Calculated properties

- Mo₈Ga₄₁ (space group R3̄), point defect Liᵢ: r2SCAN net cell magnetic moment change ΔM for one added Li atom 0.00 Bohr magnetons